Computed values

Q: What does r2SCAN meta-GGA give for CaTi2O4-type iron(II,III) oxide (remark: not the ground state)?
A: The unit-cell volume is 273.5 Å³ and the number of formula units Z is 4.

Q: What does HSE06 hybrid DFT give for SrLa2Y2O7 (Cmcm)?
A: The unit cell volume is 766.6 Å³ and the number of formula units Z is 4.

Task: estimate the DFT (PBEsol) result for La2SO6 (C2/c, #15).
Answer: cell volume V (36 atoms) 486.0 Å³

Q: What does PET-OMat-S (machine-learned potential) give for Mg3Hg3Se5S (Cm, #8)?
A: The volume of the unit cell (24 atoms) is 675.4 Å³.

Q: What does AM05 give for scheelite-type lead tungstate (I41/a, #88)?
A: The cell volume V is 362.2 Å³, the number of formula units Z is 4 and the volume per atom is 15.09 Å³.

Task: estimate the revTPSS result for InAlSb2 (P-4m2).
Answer: cell volume V 128.4 Å³ and number of atoms in the cell 4

Task: estimate the r2SCAN+rVV10 result for Sn3PtS6Se2 (C2/m, #12).
Answer: unit cell volume 543.7 Å³ and number of atoms in the cell 24

Q: What does r2SCAN meta-GGA give for Hf4CO (P21/c, #14)?
A: The volume of the conventional unit cell is 188.5 Å³, the number of formula units Z is 2 and the volume per atom is 15.71 Å³.

Task: estimate the CHGNet 0.3.0 (machine-learned potential) result for FeInO4 (I41md, #109).
Answer: volume of the conventional unit cell (Z = 4) 288.5 Å³

Q: What does r2SCAN+rVV10 give for Rb2PrCl5 (Pnma)?
A: The volume of the unit cell is 938.2 Å³ and the number of formula units Z is 4.

Q: What does SCAN give for Be5B12 (R3m, #160)?
A: The unit cell volume (hexagonal axes, Z = 3) is 382.0 Å³ and the volume per atom is 7.490 Å³.

Task: estimate the PET-OMat-S+D3(BJ) (machine-learned potential) result for Cs2AuCuSe2 (C2/m, #12).
Answer: unit cell volume 444.1 Å³ and number of atoms in the cell 12

Q: What does r2SCAN meta-GGA give for TiTa4Nb5 (P4/mmm, #123)?
A: The unit cell volume is 179.7 Å³ and the number of atoms in the cell is 10.

Q: What does PET-OMat-S (machine-learned potential) give for PtNiGeSi (P21/m, #11)?
A: The conventional cell volume is 117.2 Å³ and the number of atoms in the cell is 8.

Q: What does r2SCAN meta-GGA give for NbW3Mo (Fmm2, #42)?
A: The cell volume V is 324.0 Å³ and the number of atoms in the cell is 20.

Q: What does MACE-MPA-0 (machine-learned potential) give for 2H-aluminum phosphide?
A: The volume of the unit cell (Z = 2) is 83.18 Å³.

Task: estimate the PET-OMat-S (machine-learned potential) result for Al4P3As (Pm, #6).
Answer: volume of the unit cell 344.0 Å³ and number of formula units Z 2

Task: estimate the vdW-DF-cx result for 1T-niobium ditelluride (P-3m1, #164).
Answer: volume of the conventional unit cell (Z = 1) 77.01 Å³ and volume per atom 25.67 Å³

Task: estimate the r2SCAN meta-GGA result for Mg2Sc6N (Fm-3m, #225).
Answer: cell volume V (Z = 4) 762.6 Å³ and volume per atom 21.18 Å³

Q: What does DFT (PBEsol) give for NiTa2S2O4 (Cm, #8) (remark: doubtful)?
A: The cell volume V is 511.8 Å³ and the number of atoms in the cell is 36.

Q: What does r2SCAN meta-GGA give for U3Ru2RhSn3 (P-6, #174) (remark: doubtful)?
A: The volume of the conventional unit cell (Z = 1) is 189.2 Å³ and the volume per atom is 21.02 Å³.

Q: What does r2SCAN+rVV10 give for Th7Te12 (P-6, #174)?
A: The unit cell volume (Z = 1) is 591.5 Å³.

Q: What does EAM (force field) give for Co6PtPd (Cm, #8)?
A: The cell volume V (48 atoms) is 578.7 Å³.

Q: What does r2SCAN+U give for Fe2O(CO3)2 (P21/c, #14)?
A: The unit cell volume is 781.9 Å³ and the number of formula units Z is 4.

Task: estimate the r2SCAN+D4 result for Ra3SrO4 (Cmmm).
Answer: unit cell volume (Z = 2) 347.9 Å³ and volume per atom 21.74 Å³

Q: What does MACE-MPA-0 (machine-learned potential) give for Cs2KCr3Te6 (C2/m, #12)?
A: The cell volume (Z = 2) is 782.2 Å³.

Q: What does DFT (PBEsol) give for tungsten dioxide (Fm-3m, #225)?
A: The unit-cell volume (Z = 4) is 116.5 Å³.

Q: What does r2SCAN meta-GGA give for Co5Ni2Rh (Pmmn, #59)?
A: The unit cell volume is 177.8 Å³ and the number of atoms in the cell is 16.

Q: What does MACE-MPA-0 (machine-learned potential) give for Ag3In2GaO6 (C2/m, #12)?
A: The unit-cell volume (Z = 2) is 346.8 Å³ and the volume per atom is 14.45 Å³.

Task: estimate the r2SCAN meta-GGA result for SrY2PdO6 (P21/c, #14).
Answer: unit cell volume (Z = 2) 273.4 Å³

Task: estimate the PBEsol+D3(BJ) result for Ag6BiPS6 (R3).
Answer: unit-cell volume (hexagonal axes, 42 atoms) 798.6 Å³ and volume per atom 19.01 Å³

Task: estimate the DFT (PBEsol) result for CSi3 (P3m1, #156).
Answer: volume of the conventional unit cell (4 atoms) 57.72 Å³